Computed values

Q: What does r²SCAN+U give for the (011) face of NaCuO2 (Cmcm)?
A: The surface energy is 0.5 J/m².

Q: What does DFT (r2SCAN) give for the (101) face of CaIrIn4 (Pmma)?
A: The surface energy is 0.9 J/m².

Task: estimate the DFT (r2SCAN) result for the (311) face of double perovskite Ba2InTaO6.
Answer: surface energy 1.3 J/m²

Q: What does DFT (PBEsol) give for the (51-2) face of Y3Ni3Ga8 (Cm) (nonmagnetic calculation)?
A: The surface energy is 1.3 J/m².

Q: What does DFT-LDA give for the (100) face of SrAu4ZnIn (I-4m2) (film 10.6 angstroms in thickness) (remark: doubtful: it includes the strain energy of another functional's geometry)?
A: The surface energy is 1.2 J/m².

Q: What does r²SCAN+rVV10 give for the (105) face of Y2SiSe (I41/amd)?
A: The surface energy is 1.2 J/m².

Task: estimate the r²SCAN+rVV10 result for the (22-1) surface of GdAg3Br6 (C2) (remark: perhaps lowered by a distortion).
Answer: surface energy 0.3 J/m²

Task: estimate the DFT (r2SCAN) result for the (10-10) face of NiAgSn2 (P-3m1) (nonmagnetic calculation).
Answer: surface energy 1.0 J/m²

Task: estimate the r²SCAN+rVV10 result for the (0001) face of MgAs2Cl2 (P-3m1).
Answer: surface energy 0.1 J/m²

Q: What does DFT (r2SCAN) give for the (11-22) face of Ta2MnFe3 (P63/mmc)?
A: The surface energy is 2.8 J/m².

Task: estimate the DFT (r2SCAN) result for the (001) surface of Al8SiO14 (Pmc21) (remark: may be polar).
Answer: surface energy 1.5 J/m²

Q: What does r²SCAN+rVV10 give for the (011) face of C13H10CdFNO5 (P-1) (H-terminated, with CH2 beneath)?
A: The surface energy is 0.1 J/m².

Task: estimate the DFT (r2SCAN) result for the (101) face of Mg4Rh3Au (I4/mmm).
Answer: surface energy 1.7 J/m²

Q: What does DFT (r2SCAN) give for the (015) face of NbMo3 (Immm)?
A: The surface energy is 3.3 J/m².

Task: estimate the r²SCAN+rVV10 result for the (112) face of Ag2PbSe3 (Cc) (remark: perhaps lowered by a distortion).
Answer: surface energy 0.4 J/m²

Q: What does N12 give for the (10-10) face of ZrNiAuAl (P-3m1) (film 7.4 angstroms in thickness) (remark: doubtful: it includes the strain energy of another functional's geometry)?
A: The surface energy is 2.1 J/m².

Task: estimate the DFT (r2SCAN) result for the (100) face of Tl2GaGe2Si2BO12 (I41).
Answer: surface energy 0.8 J/m²

Task: estimate the DFT (r2SCAN) result for the (100) face of Ca2MgSi2O7 (P-421m) (O-terminated, with Ca beneath).
Answer: surface energy 1.4 J/m²

Q: What does DFT (r2SCAN) give for the (001) face of Sr2Ga2O5 (Pbca)?
A: The surface energy is 1.2 J/m².

Q: What does RPBE give for the (301) face of HfPd4Au4 (I4/mmm)?
A: The surface energy is 1.0 J/m².

Q: What does DFT (r2SCAN) give for the (11-1) face of Ta3V7Si6 (Cm)?
A: The surface energy is 2.4 J/m².

Q: What does DFT (r2SCAN) give for the (10-110) face of BaC2O2N2 (R-3c) (O-terminated, with N beneath)?
A: The surface energy is 0.3 J/m².

Task: estimate the r²SCAN+rVV10 result for the (21-30) face of Pt3AgSn4 (P63/mmc).
Answer: surface energy 1.3 J/m²

Q: What does r²SCAN+rVV10 give for the (110) face of CdAlSbSe (Cc)?
A: The surface energy is 0.6 J/m².

Q: What does DFT (r2SCAN) give for the (31-42) face of skutterudite Co2Ge3S3 (R-3) (nonmagnetic calculation)?
A: The surface energy is 1.2 J/m².

Task: estimate the DFT (r2SCAN) result for the (001) face of polarite (PdBi).
Answer: surface energy 0.5 J/m²

Task: estimate the r²SCAN+D4 result for the (11-20) face of MgS2 (R-3m) (film 3.9 angstroms in thickness) (remark: doubtful: it includes the strain energy of another functional's geometry).
Answer: surface energy 0.6 J/m²

Task: estimate the DFT (r2SCAN) result for the (100) face of Ba6HfO8 (Fm-3m).
Answer: surface energy 0.5 J/m²

Q: What does r²SCAN+rVV10 give for the (2-1-13) face of GaAsF6 (R-3)?
A: The surface energy is 0.0 J/m².

Task: estimate the DFT (r2SCAN) result for the (11-20) surface of ZrTi3Mn6Si2 (P3m1).
Answer: surface energy 2.0 J/m²

Q: What does r²SCAN+rVV10 give for the (101) surface of BiAsO4 (I41/a)?
A: The surface energy is 0.8 J/m².

Q: What does AM05 give for the (10-10) surface of TaWCo4 (P-3m1) (4.0 Å film) (remark: doubtful: it includes the strain energy of another functional's geometry)?
A: The surface energy is 3.5 J/m².